First-principles data

Crystal	Space group	Case	Method	Result
wurtzite cadmium telluride	#186	N atom occupying a Te lattice site (N(Te)), at the chemical potential limit most favorable to the defect	r2SCAN+rVV10 with HSE06 band edges	ΔHf (EF = E_VBM + Eg/2) 2.85 eV
WPd₃Pt₄	#139	-	DFT-r2SCAN	ρ × λ (worst axis) 15.1 ×10⁻¹⁶ Ω m²
Sc₄C₂BiP	#187	-	DFT-r2SCAN	atomic volume 17.4 Å³ per atom
Sc₃Sb₂P	#70	-	DFT-r2SCAN	scandium 3d occupation number per atom 1.8; Sc 3d-band center vs. EF (occupied states) -2.33 eV; antimony 5s occupation number per atom 1.6; Sb 5s-band center vs. EF (occupied states) -9.29 eV; antimony 5p occupation number per atom 4.0; Sb 5p-band center vs. EF (occupied states) -2.42 eV
YSb₃Se₆	#11	-	DFT-HSE06	calculated direct band gap 1.12 eV; calculated band-gap energy (incl. SOC) 1.05 eV
TiNbSb	#129	-	PET-OMat-S (machine-learned potential)	elastic Debye temperature θD 371.6 K
LiAgIn₂Se₄	#82	-	DFT-PBEsol	C33 53.40 GPa; C44 19.70 GPa; highest zone-center phonon frequency of the computed cell 333.6 cm^-1; VRH Poisson's ratio 0.351; longitudinal sound velocity vl (polycrystalline) 3.392 km/s; aggregate shear-wave velocity VS 1.625 km/s
CaSbS3	Pnma	-	DFT-r2SCAN	antimony 5s occupation number per atom 1.7; Sb 5s-band center vs. EF (occupied states) -9.40 eV; antimony 5p occupation number per atom 2.4; sulfur 3p occupation number per atom 4.8; S 3p-band center vs. EF (occupied states) -3.26 eV